{"formula": "Al(IO3)3", "sg": "P6_3", "xc": "DFT (r2SCAN)", "distance to the next valence band [eV]": 0.00}
{"formula": "Ba3Si6O12N2", "sg": "P-3", "xc": "DFT (r2SCAN)", "mean linear thermal expansion at 300 K [ppm/K]": 9.1, "mean linear thermal expansion from 300 to 1000 K [ppm/K]": 10.3, "fully quasi harmonic thermal expansion at 300 K [ppm/K]": 9.6, "mean Gruneisen parameter at 300 K": 1.03, "thermal pressure at 300 K [MPa/K]": 2.0, "zero point swelling [% of volume]": 0.67}
{"formula": "WN", "sg": "Pnma", "xc": "hybrid DFT (HSE06)", "calculated band gap with spin-orbit coupling [eV]": 0.00}
{"formula": "Ag2MnSnS4", "sg": "I-42m", "xc": "hybrid DFT (HSE06)", "energy of formation [eV/atom]": -0.37}
{"formula": "ScTiSbO6", "sg": "P-31c", "case": "Zr on the Sc site, at the allowed chemical potentials that minimize its formation energy", "xc": "r²SCAN with HSE06 band edges", "formation energy with Fermi level at valence band top (charge +1) [eV]": -2.89, "formation energy with Fermi level at valence band top (charge -1) [eV]": 5.11}
{"formula": "TlPb2AlF8", "sg": "P-1", "xc": "r²SCAN shifted to the HSE06 gap", "refractive index at long wavelengths": 1.74, "electronic permittivity": 3.02, "refractive index at 589 nm": 1.77, "birefringence at long wavelengths": 0.039, "birefringence at 589 nm": 0.043, "Abbe number": 35}
{"formula": "BaH2P2O6·2H2O", "sg": "C222_1", "xc": "DFT (r2SCAN)", "hole mass (along a) [m_e]": 0.99, "hole mass (along b) [m_e]": 41}
{"formula": "CrN2", "sg": "P-6m2", "case": "holes", "xc": "HSE06 + spin-orbit coupling", "highest power factor over relaxation time (with a coefficient of at least 100 microvolt per K, 300 K) [×10¹⁰ W/(m K² s)]": 4.2, "highest power factor over relaxation time (with a coefficient of at least 100 microvolt per K, 900 K) [×10¹⁰ W/(m K² s)]": 28}
{"formula": "C3H14N2O11S2U", "sg": "P2/c", "xc": "hybrid DFT (HSE06)", "calculated least direct gap [eV]": 4.40, "calculated band gap with spin-orbit coupling [eV]": 4.14, "calculated least direct gap with spin-orbit coupling [eV]": 4.14}
{"formula": "(100) NaCl-type InP surface", "xc": "DFT (r2SCAN)", "work function [eV]": 4.71, "expt.": "InP (F-43m): work function = 4.65 eV ((100) face, cleaned and annealed surface, UV photoemission)"}
{"formula": "Ti2PtAl", "sg": "Immm", "xc": "DFT (r2SCAN)", "states at the Fermi level per eV per atom of its element (Ti 3d)": 0.87, "states at the Fermi level per eV per atom of its element (Pt 5d)": 0.29, "states at the Fermi level per eV per atom of its element (Al 3p)": 0.29}
{"formula": "Mn2Ga2Se5", "case": "sheet", "xc": "DFT (LDA)", "remark": "not the ground state", "calculated band gap [eV]": 0.00}
{"formula": "NbMoTe4", "sg": "P-3m1", "case": "+2% biaxial strain in the (0001) plane", "xc": "optB88-vdW", "density of states within about 0.4 eV of the Fermi level [states/eV per atom]": 0.469}
{"formula": "Ba2Sc2Ag2SeS5", "sg": "Cm", "xc": "r²SCAN+SOC", "mean electron mass [m_e]": 0.56}
{"formula": "ZnO", "sg": "Pm-3n", "xc": "DFT (r2SCAN)", "mean Bader charge (Zn) [e]": 1.29, "mean Bader charge (O) [e]": -1.29}
{"formula": "YPd3Ga4", "sg": "P4/mmm", "xc": "DFT (r2SCAN)", "shear modulus [GPa]": 16.5, "Young's modulus [GPa]": 47.1, "Poisson ratio": 0.43, "density [g/cm³]": 7.87, "hydrostatic bulk modulus [GPa]": 111, "universal anisotropy index": 1.2}
{"formula": "Ga2Al2TeSe5", "sg": "P1", "xc": "DFT-PBEsol", "longitudinal speed of sound in a polycrystal [km/s]": 3.454, "transverse speed of sound in a polycrystal [km/s]": 2.038, "elastic Debye temperature [K]": 227.2}
{"formula": "Pm2Se5", "sg": "Cmcm", "xc": "r²SCAN, with independent particles", "film's extinction coefficient k at 365 nm": 0.91, "film's refractive index n at 365 nm": 2.53}
{"formula": "TaVO5", "sg": "P2_1/c", "case": "Co on the Ta site, 4e Wyckoff site, (x, y, z) = (0.06, 0.25, 0.36)", "xc": "r²SCAN with HSE06 band edges", "emission width at 300 K (electron capture at charge -1) [eV]": 0.60}
{"formula": "Mg3ZnO4", "sg": "Pm-3m", "case": "Ho on Zn's site, in the growth that favours it most", "xc": "r²SCAN with HSE06 band edges", "remark": "further charges may be stable", "formation energy with Fermi level in mid gap [eV]": 1.22}
{"formula": "LiBeSb", "sg": "P6_3mc", "xc": "r²SCAN shifted to the HSE06 gap", "calculated onset above band gap [eV]": 0.56, "onset of direct absorption at 10 per μm [eV]": 2.84, "direct absorption at 589 nm [per μm]": 3.4, "efficiency of an ideal solar cell 0.5 μm thick by direct absorption [%]": 16.5}
{"formula": "Ca3Ag2Zn2Sb4", "sg": "P-3m1", "xc": "r²SCAN+rVV10", "bulk modulus [GPa]": 52}
{"formula": "Ca2NiIrN2", "sg": "P4_2/mnm", "xc": "DFT (r2SCAN)", "calculated band gap [eV]": 0.00}
{"formula": "CrB4", "sg": "Immm", "case": "-1.6% (001) biaxial strain", "xc": "DFT-PBEsol", "calculated band gap [eV]": 0.00}